Simulation summary

Formula  Space group  Method  Result
LiCu  Fd-3m  r2SCAN  net magnetic moment per formula unit 0.00 μB
CaBe2(BO3)2  C2/c  r2SCAN  net magnetic moment per formula unit 0.00 μB
FePd6Au  Fm-3m  r2SCAN  magnetic moment 5.33 μB per formula unit
NaInSeS  R3m  r2SCAN  magnetic moment 0.00 μB/formula unit
Mn3AlC  Pm-3m  r2SCAN  net magnetic moment per formula unit 0.00 μB
4M-yttrium selenide fluoride  -  r2SCAN+rVV10  total magnetic moment per formula unit 0.00 μB
TaPt3  Pmmn  r2SCAN  total magnetic moment 0.00 μB per formula unit
RbLiO  P4/nmm  optB86b-vdW  total magnetic moment per formula unit 0.00 μB